barium tin oxide Ba3Sn2O7 (space group #65), (010)-oriented surface, O-terminated, with Ba beneath, from the bulk band edges
functional: HSE06 hybrid DFT
conduction band minimum below the vacuum level: 0.9 eV

NpO6S (space group #14)
functional: r²SCAN+U
energy above the convex hull: 0.0 meV/atom
volumetric mass density: 4.91 g/cm³

Br4KOOs (space group #12)
functional: r²SCAN+rVV10
electron effective mass: 4.00 mₑ

Ba6SSe3Te2 (space group #12)
functional: r²SCAN + SOC
undoped Seebeck coefficient at 900 K in the density-of-states scattering model: -558 μV K⁻¹

La2MgPtO6 (space group P21/c), La on Pt's site
functional: r²SCAN with HSE06 band edges
remark: further charges may be stable
zero-phonon line (ZPL) for electron capture at q = 0: 3.30 eV
relaxation energy for electron capture in charge state 0: 0.68 eV
average vibrational quantum for electron capture by a centre of charge 0: 67 meV
lower-bound estimate of the Huang–Rhys parameter S for electron trapping in charge state 0: 10.1
classical ΔEb for nonradiative electron capture at charge 0: 2.56 eV
PL band maximum ħω_max for radiative capture of a CBM electron in charge state 0: 2.63 eV

strontium zinc oxide Sr2ZnO3 (space group #62), electrons
functional: HSE06 + SOC
Seebeck coefficient S at T = 900 K and doping concentration 1e+18 cm⁻³: -500 μV K⁻¹
Seebeck coefficient S at T = 900 K and doping concentration 1e+19 cm⁻³: -304 μV K⁻¹
Seebeck coefficient S at T = 900 K and doping concentration 1e+20 cm⁻³: -129 μV K⁻¹

intermetallic Ca2Ag4InSn3 (space group #115)
functional: r2SCAN meta-GGA
incompressibility: 58 GPa

La2Rh2Al (space group Immm)
functional: r2SCAN meta-GGA
average interband ε₂ between 800 and 2500 nm: 35

intermetallic TiNbAl (space group #194), applied [11-20]–[1-100] shear of +2.4%
functional: DFT-LDA
mean density of states in a window of roughly ±0.2 eV centred on EF: 0.485 states/eV per atom

lutetium aluminum boride LuAlB4 (space group #65)
functional: r²SCAN+rVV10
E_f: -0.6 eV/atom

NiCr3(PO4)4 (space group Pm)
functional: r²SCAN+U shifted to the HSE06 gap
long-wavelength refractive index: 2.17
high-frequency dielectric constant: 4.69
refractive index at a wavelength of 589 nm: 1.68
long-wavelength Δn: 0.300
birefringence (λ = 589 nm): 0.385
direct absorption onset at α = 1 μm⁻¹: 1.41 eV

intermetallic La8CoIrAu2 (space group #10)
functional: r2SCAN meta-GGA
E_f: -0.4 eV/atom

hexagonal B2Nb
functional: r2SCAN meta-GGA
elastic tensor component C11: 611 GPa
elastic tensor component C12: 118 GPa
elastic tensor component C13: 197 GPa
elastic tensor component C33: 438 GPa
elastic tensor component C44: 224 GPa

KPO2NH (space group R-3), at 300 K
functional: r2SCAN meta-GGA
median mean free path (MFP) of heat-conducting phonons: 8.0 nm
median group velocity of heat-carrying phonons: 2.6 km/s
median relaxation time τ of the heat carriers: 3.0 ps

B6BrCs3H12S4 (space group #186)
functional: r2SCAN meta-GGA
rms atomic displacement of cesium per Cartesian direction at 0 K: 0.053 angstrom
rms atomic displacement of boron per Cartesian direction at 0 K: 0.073 angstrom
rms atomic displacement of hydrogen per Cartesian direction at 0 K: 0.146 angstrom
rms atomic displacement of sulfur per Cartesian direction at 0 K: 0.059 angstrom
rms atomic displacement of bromine per Cartesian direction at 0 K: 0.058 angstrom

K3CeBr6 (space group P21/c)
functional: HSE06 hybrid DFT
highest Ce on-site moment magnitude within atom-centered spheres: 0.99 Bohr magnetons

intermetallic SrAu8Bi3 (space group #156)
functional: r2SCAN meta-GGA
5d orbital population per Au atom (occupied states): 9.8
occupied Au 5d band centre relative to EF: -4.45 eV
6s orbital population per Bi atom (occupied states): 2.0
occupied Bi 6s band centre relative to EF: -10.98 eV
6p orbital population per Bi atom (occupied states): 3.3
occupied Bi 6p band centre relative to EF: -3.22 eV

Lu8Te (space group P-62m)
functional: r2SCAN meta-GGA
5d orbital population per Lu atom (occupied states): 2.1
occupied Lu 5d band centre relative to EF: -1.30 eV
4f orbital population per Lu atom (occupied states): 14
occupied Lu 4f band centre relative to EF: -5.12 eV
5s orbital population per Te atom (occupied states): 1.6
occupied Te 5s band centre relative to EF: -12.69 eV

cubic Au(111) on cubic CdSe(110)
functional: r²SCAN+rVV10
minimum interfacial distance: 2.62 angstrom
interfacial dipole energy: 0.276 eV

KCrSnO4 (space group Pm)
functional: r²SCAN+U
AFM ordering temperature (TN): 29 K
mean-field critical temperature: 75 K
paramagnetic Curie–Weiss temperature: 31 K
magnon bandwidth: 23 meV
spin-wave velocity vsw (maximum): 3.0 km/s

indium plutonium oxide In2PuO6 (space group #136)
functional: r2SCAN meta-GGA
saturation magnetization: 0.19 T

barium yttrium copper telluride BaYCuTe3 (space group #63)
functional: r²SCAN + SOC
remark: The undoped crystal's own electrons and holes change the coefficient by 10 μV/K or more up to 10¹⁸ per cm³ at 600 K and up to 10¹⁹ at 900 K, and the second set's often at heavier doping and lower temperature too. Those values hang on the gap, and on giving electrons and holes the same relaxation time. r2SCAN usually makes a gap too narrow. HSE06 gives these bands a gap of 0.90 eV
Seebeck coefficient S of the undoped material at 300 K: 88 μV K⁻¹
Seebeck coefficient S of the undoped material at 900 K: -24 μV K⁻¹

actinium manganese iridium oxide Ac2MnIrO8 (space group #2), 193Ir Mössbauer spectrum
functional: r2SCAN meta-GGA
δ(Ir) relative to metallic Ir: 0.56 mm/s

zinc tungsten oxide Zn2WO4 (space group #15), H interstitial (H_i)
functional: DD-RSH-CAM
donor level (0/+) above Ev: 1.32 eV
donor level (0/+) below Ec: 0.79 eV
acceptor level (−/0) above Ev: 1.94 eV
acceptor level (−/0) below Ec: 0.17 eV

Ag2FO3V (space group #14)
functional: r²SCAN shifted to the HSE06 gap
refractive index (589 nm, 7° from c): 2.35
nb(589 nm): 2.44
refractive index at 589 nm nearly normal to the bc plane: 2.44

manganese silicide Mn2Si (space group #189)
functional: r2SCAN meta-GGA
spectral reflectance R(λ) at 450 nm: 49 %
spectral reflectance R(λ) at 550 nm: 52 %
spectral reflectance R(λ) at 633 nm: 55 %
spectral reflectance R(λ) at 650 nm: 55 %

intermetallic MnCo5Ga2 (space group #139)
functional: the RPA on formation and cohesion (on r²SCAN's orbitals)
remark: from α-Mn and ferromagnetic hcp Co
formation energy E_f at the RPA level: -0.05 eV/atom

lithium iridium lead oxide LiIrPb2O6 (space group #146)
functional: DFT (PBEsol)
remark: without LO-TO splitting
ω_max(Γ): 628 cm^-1

cesium lutetium iron oxide CsLuFeO3 (space group #63)
functional: r²SCAN+U
5p orbital population per Cs atom (occupied states): 5.9
occupied Cs 5p band center relative to the valence band maximum: -9.09 eV
5d orbital population per Lu atom (occupied states): 1.3
occupied Lu 5d band center relative to the valence band maximum: -4.12 eV
4f orbital population per Lu atom (occupied states): 14
occupied Lu 4f band center relative to the valence band maximum: -3.57 eV

AsRh2SbTi2 (space group #6), C at the As position (CAs), Wyckoff site 1a, x = 0.25, y = 0, z = 0.24
functional: DD-RSH-CAM
donor level (0/+) above Ev: 0.08 eV
donor level (0/+) below Ec: 1.27 eV
acceptor level (−/0) below Ec: 1.16 eV

W7Cr6 (space group R-3m)
functional: r2SCAN meta-GGA
shear modulus: 89.2 GPa
modulus of elasticity in tension: 244 GPa
Poisson ratio: 0.37
volumetric mass density: 14.7 g/cm³
modulus of hydrostatic compression: 301 GPa
universal anisotropy factor AU: 0.59

Ti4ZnSnC2 (space group P-6m2)
functional: r2SCAN meta-GGA
reflectance dip wavelength: 440 nm
reflectance at the dip: 41 %